Computed values

compound; space group; system; method; remark; result
Ba2Mg5In5; Pmmm, no. 47; -; r2SCAN meta-GGA; -; DOS at EF 0.42 per eV per atom
Sc8In; I4/mmm, no. 139; -; r2SCAN meta-GGA; -; "mean atoms-in-molecules (AIM) basin volume for Sc 21.1 Å³; mean atoms-in-molecules (AIM) basin volume for In 40.8 Å³"
Li2CoGeS4; Pc, no. 7; -; r2SCAN meta-GGA; -; "phonon free energy at 50 K 47 meV/atom; phonon free energy at 100 K 44 meV/atom; phonon free energy at 200 K 31 meV/atom; phonon free energy at 298 K 10 meV/atom; phonon free energy at 600 K -98 meV/atom; phonon free energy at 1000 K -298 meV/atom"
Sr2In2O5; C2/m, no. 12; Sr vacancy (V(Sr)); r2SCAN with HSE06 band edges; further charges may be stable; emission linewidth at room temperature for electron capture by the -1 charge state 0.58 eV
La2PdPtO6; C2/m, no. 12; -; r2SCAN meta-GGA; -; r²SCAN bandgap excluding SOC 0.97 eV
MgAl4As4Se; R3m, no. 160; same cell size and shape as CdAl4As4Se; r2SCAN meta-GGA; -; "lowest ω_opt(Γ) (< 0 if imaginary) 44.01 1/cm; relative permittivity εr (electronic contribution, averaged over directions) 7.439; long-wavelength index of refraction (isotropic average) 2.728; birefringence (ne − no) -0.060"
Bi25FeO39; R3, no. 146; -; r2SCAN+U; -; "electron DOS effective mass 1.3 mₑ; effective density of states in the conduction band at room temperature 3.6e+19 cm⁻³; CB1–CB2 separation within the CBM spin channel 0.00 eV; separation between the spin-up and spin-down conduction band minima 0.03 eV; effective hole mass 6.6 mₑ; hole density-of-states effective mass 3.7 mₑ"
CsRbHfF6; P-31c, no. 163; -; r2SCAN meta-GGA; -; "mh* (ab plane) 22 mₑ; hole effective mass along c 22 mₑ"
Ta4SnC2As; P-6m2; -; r2SCAN meta-GGA; -; "electron occupation of the 5d subshell per tantalum atom 4.0; normalized first moment of the occupied Ta 5d projected density of states about EF -3.89 eV; electron occupation of the 5s subshell per tin atom 1.4; normalized first moment of the occupied Sn 5s projected density of states about EF -8.31 eV; electron occupation of the 5p subshell per tin atom 2.8; normalized first moment of the occupied Sn 5p projected density of states about EF -3.95 eV"
RbKS; Pnma, no. 62; Rb vacancy (V(Rb)); r2SCAN+rVV10 with HSE06 band edges; further charges may be stable; "transition level ε(1−/0) measured from the VBM 0.93 eV; transition level ε(1−/0) measured down from the CBM 2.48 eV"
Ce2MnCuSi4; Amm2, no. 38; -; DFT (PBEsol); -; "ρ 6.260 g cm⁻³; mean distance to the closest neighbouring atom 2.490 angstrom; unit-cell parameter a 4.034 angstrom; lattice constant b 4.037 angstrom; unit-cell parameter c 16.65 angstrom; average distance from the Ce site to its first coordination shell 3.111 angstrom"
NaNb2O4(PO4); P2_12_12_1, no. 19; -; r2SCAN shifted to the HSE06 gap; -; "long-wavelength refractive index 1.95; optical permittivity ε_opt 3.80; index of refraction n for 589 nm light 2.01; birefringence Δn at long wavelengths 0.085; birefringence Δn at 589 nm 0.098; Abbe's number 22"